At the HSE06 level, monoclinic Sr$_2$ScSbO$_6$ shows a volume of the conventional unit cell of 259.4 Å³ and a number of formula units Z of 2.

At the r2SCAN+rVV10 level, NbMoO5(ClO2) (P1) shows a volume of the unit cell (Z = 1) of 144.8 Å³.

At the r2SCAN+rVV10 level, Bi2O3 (C2/c) shows a unit cell volume of 690.0 Å³, a number of formula units Z of 8 and a volume per atom of 17.25 Å³.

According to r2SCAN, orthorhombic K$_2$CuSiO$_4$ (Pca2$_1$) has a conventional cell volume of 903.0 Å³ and a number of atoms in the cell of 64.

At the HSE06+D3 level, monoclinic SOCl$_2$ (P2$_1$/c) shows a cell volume of 395.8 Å³, a number of formula units Z of 4 and a volume per atom of 24.74 Å³.

At the PBEsol level, IrPb (Cmcm) shows a cell volume V (Z = 4) of 165.9 Å³.

According to PBEsol, orthorhombic Ge$_3$Si$_5$ (Amm2) has a volume of the conventional unit cell of 335.2 Å³, a number of formula units Z of 2 and a volume per atom of 20.95 Å³.

According to PBE, hexagonal YN (P$\bar{6}$m2) has a unit cell volume of 29.75 Å³ and a number of atoms in the cell of 2.

At the r2SCAN+U level, rhombohedral LaFe$_4$Si$_3$O$_{12}$ (R$\bar{3}$) shows a cell volume (hexagonal axes, Z = 3) of 564.6 Å³.

According to r2SCAN+rVV10, trigonal NiBTe$_3$ (P$\bar{3}$) has a cell volume V (60 atoms) of 1347 Å³ and a volume per atom of 22.45 Å³.

At the r2SCAN+rVV10 level, rhombohedral SnSb$_2$Te$_4$ (R3m) shows a unit-cell volume (hexagonal axes, 21 atoms) of 686.1 Å³ and a volume per atom of 32.67 Å³.

At the PET-MAD-S 1.6 (machine-learned potential) level, Pd2Au (C2/c) shows a volume of the unit cell (12 atoms) of 191.5 Å³.